Crystal & Symmetry & Case & Functional & Remark & Result \\
\hline
ZrS$_2$ & I4/m, No. 87 & - & r2SCAN+rVV10 & - & minimum zirconium–sulfur bond distance d$_{min}$ 2.53 Å \\
ZrNbIr$_6$ & P4/mmm, No. 123 & - & r2SCAN & metallic, and in good metals electrons carry most of the heat & ratio of bulk to shear moduli (K/G) 1.62; P-wave velocity V$_P$ 5.58 km s⁻¹; shear wave velocity 3.25 km s⁻¹; mean sound velocity v$_m$ 3.60 km s⁻¹; characteristic Debye temperature Θ 433 K; minimum lattice thermal conductivity κ$_{min}$ 1.1 W/(m K) \\
Ba$_3$Sr$_3$P$_3$ICl$_2$ & Cm, No. 8 & (001) biaxial strain, ε = -1.2% & PET-OMat-S (machine-learned potential) & - & energy difference ΔE with respect to the unstrained lattice 1.912 meV/atom; average in-plane stress (σ$_{xx}$ + σ$_{yy}$)/2 (tensile > 0) -0.713 GPa \\
Ba4PdO6 & R-3c & holes & r2SCAN + spin-orbit coupling & - & Seebeck coefficient S at room temperature and doping concentration 1e+18 cm⁻³ 539 μV/K; Seebeck coefficient S at room temperature and doping concentration 1e+19 cm⁻³ 343 μV/K; Seebeck coefficient S at room temperature and doping concentration 1e+20 cm⁻³ 160 μV/K; Seebeck coefficient S at room temperature and doping concentration 1e+21 cm⁻³ 53 μV/K \\
K3GdBr3Cl3 & R3, rhombohedral & - & r2SCAN+rVV10 & - & valence-band hole effective mass within the ab plane 5.9 m_e; c-axis hole effective mass 41 m_e \\
OsSi$_2$ & C2/m, No. 12 & - & HSE06 + spin-orbit coupling & - & undoped Seebeck coefficient along the third-best conducting direction at room temperature -190 μV/K; undoped Seebeck coefficient along the third-best conducting direction at 600 K -153 μV/K; undoped Seebeck coefficient along the third-best conducting direction at 900 K -135 μV/K \\
Mg$_{14}$ZnSi & Amm2, No. 38 & - & r2SCAN & - & intensity reflection coefficient at 450 nm 88 %; intensity reflection coefficient at 550 nm 87 %; intensity reflection coefficient at 633 nm 86 %; intensity reflection coefficient at 650 nm 86 % \\
Ag$_3$Ni$_2$O$_4$ & P6$_3$/mmc, No. 194 & - & r2SCAN & - & absorptive part of the interband relative permittivity at 0.5 eV 25; absorptive part of the interband relative permittivity at 0.75 eV 10; absorptive part of the interband relative permittivity at 1 eV 6.2; absorptive part of the interband relative permittivity at 1.25 eV 6.3; absorptive part of the interband relative permittivity at 1.5 eV 7.4; absorptive part of the interband relative permittivity at 2 eV 8.6 \\
HgGa$_2$S$_2$ & R$\bar{3}$m, No. 166 & - & r2SCAN+rVV10 & - & ρ 5.68 g/cm3; ΔE vs. competing phases 43 meV/atom; atomization energy per atom 3.17 eV/atom \\
Ti2MoPd3Ge3 & Amm2 & - & LDA & - & V/N 14.8 A^3/atom \\
Ta$_2$Ni$_{21}$B$_6$ & Fm$\bar{3}$m, No. 225 & - & r2SCAN & - & EFG tensor eigenvalue V$_{zz}$ for Ta 0.00 ×10²¹ V/m²; EFG tensor eigenvalue V$_{zz}$ for B 0.29 ×10²¹ V/m²; η$_Q$(B) 0.00; magnitude of C$_Q$(B) 0.281 MHz; max. NQR freq. (B) 0.141 MHz \\
HgCd3Se4 & Pmn21 & In on Cd's site, site 4b at 0.25 0.67 0.0 & DD-RSH-CAM & - & (0/+1) defect level above the top of the valence band 1.56 eV; donor ionization energy (0/+1) 0.00 eV \\